* ZnIn4Ga [I422]: r2SCAN meta-GGA Zn 3d contribution to N(EF) in states per eV per Zn atom 0.011, In 5s contribution to N(EF) in states per eV per In atom 0.13, In 5p contribution to N(EF) in states per eV per In atom 0.32, Ga 4s contribution to N(EF) in states per eV per Ga atom 0.11, Ga 4p contribution to N(EF) in states per eV per Ga atom 0.30
* ZnGa3Al4 [Pmna]: r2SCAN meta-GGA Zn 3d contribution to N(EF) in states per eV per Zn atom 0.016, Ga 4s contribution to N(EF) in states per eV per Ga atom 0.13, Ga 4p contribution to N(EF) in states per eV per Ga atom 0.24, Al 3p contribution to N(EF) in states per eV per Al atom 0.22
* HfTiRhIr [F-43m]: r2SCAN meta-GGA Hf 5d contribution to N(EF) in states per eV per Hf atom 0.60, Ti 3d contribution to N(EF) in states per eV per Ti atom 1.53, Rh 4d contribution to N(EF) in states per eV per Rh atom 1.00, Ir 5d contribution to N(EF) in states per eV per Ir atom 0.57
* LaRh2GaSi [I4mm]: r2SCAN meta-GGA La 5d contribution to N(EF) in states per eV per La atom 0.89, La 4f contribution to N(EF) in states per eV per La atom 0.078, Rh 4d contribution to N(EF) in states per eV per Rh atom 0.32, Ga 4s contribution to N(EF) in states per eV per Ga atom 0.034, Ga 4p contribution to N(EF) in states per eV per Ga atom 0.36, Si 3p contribution to N(EF) in states per eV per Si atom 0.29
* Sc6TiS8 [Fm-3m]: r2SCAN meta-GGA Sc 3d contribution to N(EF) in states per eV per Sc atom 0.61, Ti 3d contribution to N(EF) in states per eV per Ti atom 1.67, S 3p contribution to N(EF) in states per eV per S atom 0.057
* Ba4Se2IBr [P2/m]: r2SCAN+rVV10 Ba 5d contribution to N(EF) in states per eV per Ba atom 0.84, Se 4p contribution to N(EF) in states per eV per Se atom 0.037, I 5p contribution to N(EF) in states per eV per I atom 0.040, Br 4p contribution to N(EF) in states per eV per Br atom 0.041
* KNaMnSe3 [P-1]: r2SCAN+rVV10 Mn 3d contribution to N(EF) in states per eV per Mn atom 0.23, Se 4p contribution to N(EF) in states per eV per Se atom 0.34
* Pd7SbAs2 [I4/mmm]: r2SCAN meta-GGA Pd 4d contribution to N(EF) in states per eV per Pd atom 0.39, Sb 5s contribution to N(EF) in states per eV per Sb atom 0.14, Sb 5p contribution to N(EF) in states per eV per Sb atom 0.51, As 4s contribution to N(EF) in states per eV per As atom 0.061, As 4p contribution to N(EF) in states per eV per As atom 0.53
* Ta2MoAu [P4/mmm]: r2SCAN meta-GGA Ta 5d contribution to N(EF) in states per eV per Ta atom 0.90, Mo 4d contribution to N(EF) in states per eV per Mo atom 0.33, Au 5d contribution to N(EF) in states per eV per Au atom 0.20
* Y2NiIr3 [R-3m]: r2SCAN meta-GGA Y 4d contribution to N(EF) in states per eV per Y atom 0.39, Ni 3d contribution to N(EF) in states per eV per Ni atom 0.77, Ir 5d contribution to N(EF) in states per eV per Ir atom 0.62
* Lu3Cu3Ga8 [Immm]: r2SCAN meta-GGA Lu 5d contribution to N(EF) in states per eV per Lu atom 0.59, Lu 4f contribution to N(EF) in states per eV per Lu atom 0.001, Cu 3d contribution to N(EF) in states per eV per Cu atom 0.13, Ga 4s contribution to N(EF) in states per eV per Ga atom 0.039, Ga 4p contribution to N(EF) in states per eV per Ga atom 0.15
* BaAlSn3 [I4mm]: r2SCAN meta-GGA Ba 5d contribution to N(EF) in states per eV per Ba atom 0.26, Al 3p contribution to N(EF) in states per eV per Al atom 0.16, Sn 5s contribution to N(EF) in states per eV per Sn atom 0.061, Sn 5p contribution to N(EF) in states per eV per Sn atom 0.33